CuPt-ordered GaAs0.5P0.5
functional: r2SCAN with independent particles and HSE06's gap, where absorption reaches 1 per μm
photon energy at which the absorption coefficient reaches 1 μm⁻¹: 2.09 eV

LaSi2P6 (Cmc2_1, No. 36)
functional: r2SCAN+rVV10 with independent particles and HSE06's gap, where absorption reaches 1 per μm
photon energy at which the absorption coefficient reaches 1 μm⁻¹: 1.50 eV